At the DFT (PBEsol) level, hexagonal Cl2ILi [P63/mmc, hexagonal] (at 0.5 GPa) shows an electron effective mass m* of 0.49 m₀. At the r2SCAN meta-GGA level, hexagonal rhodium monoboride [P63/mmc, hexagonal] shows a calculated energy band gap of 0.00 eV.